Computed values

compound	symmetry	system	theory	remark	result
CaMg2Au6	Immm, no. 71	-	r²SCAN	-	states at the Fermi level 0.33 per eV per atom
ScTi2N3	Immm, no. 71	dilute limit of Cu doping	r²SCAN	it replaces Ti	heat of solution at saturation 1.80 eV; change of volume 1.5 Å³ per solute atom
ThAgSn	P63/mmc	-	r²SCAN	-	colour CIELAB (L*) 77; colour CIELAB (a*) 3; colour CIELAB (b*) -1; colour CIELAB (C*) 3
SrPdF4	I4/mcm	-	r²SCAN	By 300 K the gap moves by over half of itself, which is too much for a theory of second order	band gap's slope at 300 K (by vibrations at a fixed lattice) -2.16 meV/K; band gap's zero point shift (by vibrations at a fixed lattice) -847 meV; band gap's shift at 300 K (by vibrations at a fixed lattice) -1212 meV
Ni3Pt0.25Al0.75	Pm-3m, no. 221	configurationally random alloy	r²SCAN	-	energy of formation -0.3 eV per atom
Bi2CuIrO8	Cmmm	-	r²SCAN	-	vibrational free energy (50 K) 58 meV/atom; vibrational free energy (100 K) 56 meV/atom; vibrational free energy (200 K) 44 meV/atom; vibrational free energy (298 K) 25 meV/atom; vibrational free energy (600 K) -73 meV/atom; vibrational free energy (1000 K) -259 meV/atom
Ti4VGe3	C2/c, no. 15	point defect Mn_V, sublattice concentration 1/4	HSE	-	density of states within about 0.4 eV of the Fermi level 0.453 states/eV per atom
Ag2SnTeS2	Imm2	self-trapped hole	r2SCAN+rVV10	no self-trapped carrier was found	trapping energy 0.00 eV